Computed values

| crystal | space group | method | V_zz at the Rb nucleus [×10²¹ V/m²] | η of the EFG at Rb | Rb quadrupolar coupling constant C_Q (absolute value) [MHz] | position of the highest-frequency peak in the rubidium NQR spectrum [MHz] | V_zz at the Ga nucleus [×10²¹ V/m²] | η of the EFG at Ga |
|---|---|---|---|---|---|---|---|---|
| RbGaAl2I8 | P-3, No. 147 | r²SCAN+rVV10 | 0.165 | 0.00 | 0.534 | 0.267 | -0.47 | 0.00 |